With DFT-r2SCAN, we obtain for Ag5Pd2Sr4 (P2/m, monoclinic) (remark: metallic, and in good metals electrons carry most of the heat) a Pugh's ductility index (B/G) of 2.63, a P-wave velocity VP of 3.20 km/s, a shear-wave speed cs of 1.61 km/s, an average sound speed v_avg of 1.80 km/s, a characteristic Debye temperature Θ of 181 K and a κ_min of 0.41 W m-1 K-1.
With r2SCAN+rVV10, we obtain for C12H17AlK4O18 (P-1) a number of electrons in occupied 3p states per K atom of 6.0, an occupied K 3p band center relative to the valence band maximum of -11.33 eV, a number of electrons in occupied 3p states per Al atom of 0.8, an occupied Al 3p band center relative to the valence band maximum of -5.86 eV, a number of electrons in occupied 1s states per H atom of 0.5 and an occupied H 1s band center relative to the valence band maximum of -5.71 eV.
With r2SCAN+U, we obtain for VW4O12 (Fmmm) a mean Bader basin volume V_Bader of V of 8.6 Å³, a mean Bader basin volume V_Bader of W of 9.6 Å³ and a mean Bader basin volume V_Bader of O of 13.2 Å³.
With DFT-r2SCAN, we obtain for Ni9Sc2La (R-3m, rhombohedral) a bare plasma frequency ωpl of 2.65 eV, an RMS Fermi velocity of 2.13 ×10⁵ m/s, a ρ·λ of 16.8 ×10⁻¹⁶ Ω m², a minimum plasma frequency of 2.51 eV, a ħω_p (max) of 2.72 eV and a ρλ along the most favorable axis of 15.7 ×10⁻¹⁶ Ω m².
With DFT-r2SCAN, we obtain for AlRhV6 (Pm-3, cubic) a G of 91.7 GPa, a Young's modulus of 239 GPa, a transverse contraction ratio of 0.30, a D_calc of 6.72 g/cc, a bulk modulus of 204 GPa and a universal anisotropic index of 0.17.
With MS1, we obtain for Al2NbTi3N2 (P3m1, trigonal) an optical reflectance for 589 nm light of 45.78 %, a refractive index at 589 nm of 3.656, a 589 nm extinction coefficient of 2.301, a refractive index at 193 nm of 1.643 and a 193 nm extinction coefficient of 2.601.
With DFT-r2SCAN, we obtain for GaZnV4N2 (P-6m2, hexagonal) a number of electrons in occupied 4p states per Ga atom of 2.3, a Ga 4p-band center vs. EF (occupied states) of -3.83 eV, a number of electrons in occupied 2p states per N atom of 4.1 and a N 2p-band center vs. EF (occupied states) of -6.50 eV.
With r2SCAN+rVV10, we obtain for CsAgCmSe3 (Cmcm, orthorhombic) a number of electrons in occupied 5p states per Cs atom of 6.0, a Cs 5p-band center vs. EF (occupied states) of -7.89 eV, a number of electrons in occupied 4d states per Ag atom of 9.7, an Ag 4d-band center vs. EF (occupied states) of -3.80 eV, a Cm 6d electron count per atom (filled states) of 2.1 and a Cm 5f electron count per atom (filled states) of 7.1.